According to DFT-HSE06, CsLiLu2Se4 in R-3m has a calculated band gap of 2.49 eV.

At the DFT-HSE06 level, Si9Sb in P2/m, No. 10 shows a calculated band gap of 0.14 eV.